MgGa₂GeN₄ (Pmn2₁) was studied in HISS, where its band gap calculated with HISS equals 4.49 eV and its calculated HISS minimum direct gap minus fundamental gap equals 0.00 eV.